| Compound | Symmetry | Theory | Result |
|---|---|---|---|
| Mg2NiN2 | Fmmm | SevenNet-l3i5 (machine-learned potential) | cell volume 232.2 Å³; number of formula units Z 4; volume per atom 11.61 Å³ |
| Mn₃Cr₂O₈ | R-3m, No. 166 | r2SCAN meta-GGA | unit cell volume (hexagonal axes) 427.4 Å³; number of atoms in the cell 39 |